DFT results

formula, space group, method, result
monoclinic IrClF4, "P2_1, no. 4", r2SCAN+rVV10, valence-band separation Ev1 − Ev2 within the VBM spin channel 0.31 eV
BaSm2CoO5, Immm, r2SCAN+U, valence-band separation Ev1 − Ev2 within the VBM spin channel 0.21 eV
orthorhombic Tl2MnF5·H2O, "Cmcm, no. 63", r2SCAN+U+rVV10, valence-band separation Ev1 − Ev2 within the VBM spin channel 0.09 eV
monoclinic lithium iron(III) phosphate, -, r2SCAN+U, valence-band separation Ev1 − Ev2 within the VBM spin channel 0.00 eV
RbCrVS3, P21/m, r2SCAN, valence-band separation Ev1 − Ev2 within the VBM spin channel 0.05 eV
tetragonal Sr2EuSbBr3, "P4/mmm, no. 123", r2SCAN+rVV10, valence-band separation Ev1 − Ev2 within the VBM spin channel 0.00 eV
monoclinic KNpO2(NO3)3, "C2/c, no. 15", r2SCAN, valence-band separation Ev1 − Ev2 within the VBM spin channel 0.00 eV; magnitude of the VBM offset between spin channels 1.13 eV
monoclinic Li2MnO3, -, r2SCAN+U, valence-band separation Ev1 − Ev2 within the VBM spin channel 0.00 eV
tetragonal GdZnSbO, "P4/nmm, no. 129", r2SCAN, valence-band separation Ev1 − Ev2 within the VBM spin channel 0.00 eV
monoclinic C3H4Cl2CuN2S, "P2_1/c, no. 14", r2SCAN+rVV10, valence-band separation Ev1 − Ev2 within the VBM spin channel 0.00 eV
Cs3Mn2Cl2F5, I4/mmm, r2SCAN+U, valence-band separation Ev1 − Ev2 within the VBM spin channel 0.00 eV
monoclinic Tl2OsCl2F4, "C2/m, no. 12", r2SCAN, valence-band separation Ev1 − Ev2 within the VBM spin channel 0.09 eV
monoclinic Mn2V3O8, "C2/m, no. 12", r2SCAN+U, valence-band separation Ev1 − Ev2 within the VBM spin channel 0.01 eV
WMo2O6, P42/mnm, r2SCAN+U, valence-band separation Ev1 − Ev2 within the VBM spin channel 0.00 eV
monoclinic CsZnMnCl5, "C2/c, no. 15", r2SCAN+U+rVV10, valence-band separation Ev1 − Ev2 within the VBM spin channel 0.00 eV
cubic Rb2ZnPdF6, "Fm-3m, no. 225", r2SCAN, valence-band separation Ev1 − Ev2 within the VBM spin channel 0.52 eV
orthorhombic FrCuF5, "Immm, no. 71", r2SCAN, valence-band separation Ev1 − Ev2 within the VBM spin channel 0.27 eV
tetragonal LaYMo2O8, "I-4, no. 82", r2SCAN+U, valence-band separation Ev1 − Ev2 within the VBM spin channel 0.33 eV